First-principles data

compound & space group & case & method & remark & result & experiment \\
\hline
SrCa6O(PO4)4 & No. 166 & - & r²SCAN & - & B0 100 GPa & - \\
ordered Ge0.125Si0.875 & No. 215 & - & r2SCANh & without LO-TO splitting & top zone-centre optical mode 514 cm⁻¹ & - \\
Rb4Np3PuO12 & No. 69 & - & r2SCAN shifted to the HSE06 gap & - & theoretical onset–gap separation (E_onset − E_gap) 0.00 eV; photon energy hν at the 10 per micron onset of direct absorption 2.52 eV; direct-transition absorption coefficient α(589 nm) 0.00 per μm; ideal solar cell efficiency for a 0.5 μm thick absorber with direct absorption only 15.3 % & - \\
Ta6SnSb(110) slab & No. 200 & terminated by SnSb over 2 Ta and, on the other side, terminated by 2 Ta over 2 Ta and 2 Ta & r²SCAN & - & average surface formation energy 2.16 J m-2; average isotropic surface stress (positive = tensile) 3.4 N/m & - \\
Y2HfNbN4 & P2/m & - & r²SCAN & - & B0 230 GPa & - \\
Sr8AgGa2 & No. 12 & - & r²SCAN & - & C11 24.7 GPa; C12 13.0 GPa; C13 12.2 GPa; C22 37.0 GPa; C23 14.0 GPa; C33 31.9 GPa & - \\
Sc3AlN4 & Pm-3m & at 4 GPa & PBEsol & without LO-TO splitting & top zone-centre optical mode 572 cm⁻¹ & - \\
Mg2SnSiN4 & No. 121 & at 20 GPa & PBEsol & - & lowest Γ-point phonon frequency excluding acoustic modes (imaginary reported as negative) 191.9 cm⁻¹; average lattice thermal conductivity at 300 K 53.31 W/(m K); phonon thermal conductivity perpendicular to the c-axis at 300 K 58.71 W/(m K); lattice thermal conductivity parallel to c (300 K) 42.53 W/(m K); orientation-averaged phonon thermal conductivity at 300 K for isotopically pure material 59.59 W/(m K) & - \\
Mg4Sn & No. 74 & - & r²SCAN & - & L* (CIELAB colour) 92; redness (a*) 0.00; b* (CIELAB color) -1; colour coordinate C* (CIELAB) 1 & - \\
InGeWO6 & No. 102 & - & r2SCAN+U & - & mean combined spin moment of each W atom and the polarization it induces 1 Bohr magnetons & - \\
2H-WTe2 & No. 194 & - & r2SCAN+rVV10 & - & modulus of rigidity 32.5 GPa; Young's modulus 76.9 GPa; transverse contraction ratio 0.18; D_calc 9.46 g/cm³; bulk modulus −V(∂P/∂V) 34.1 GPa; universal anisotropy 2.1 & WTe2 (Pmn21): Young's modulus 149.1 GPa (monolayer); WTe2 (orthorhombic, Pmn21): density 9.43 g/cm³ (298 K) \\
Ca2SnSe3(103) slab & No. 71 & terminated by Ca2SnSe3 over Ca2SnSe3, from the bulk band edges & HSE06 & - & VBM depth below vacuum 4.08 eV & - \\
ZnAl10O16 & No. 160 & vacancy on the zinc sublattice & r2SCAN with HSE06 band edges & - & (-1/-2) level relative to the valence band maximum 2.67 eV; (-1/-2) level's depth below the conduction band minimum 3.73 eV & - \\
HgGeSb2 & No. 122 & - & r2SCAN+rVV10 & metallic, and in good metals electrons carry most of the heat & Pugh ratio (K/G) 2.14; longitudinal wave velocity 3.44 km s⁻¹; transverse wave speed cT 1.84 km s⁻¹; average sound velocity 2.06 km s⁻¹; Debye temperature (ΘD) 195 K; minimum lattice thermal conductivity 0.40 W/(m K) & - \\
Zr6WGa2 & No. 189 & - & r²SCAN & - & B0 112 GPa & - \\
Zr5CuAl2 & No. 55 & - & r²SCAN & - & Re(ε) at 633 nm -1.6; Im(ε) at 633 nm 22 & - \\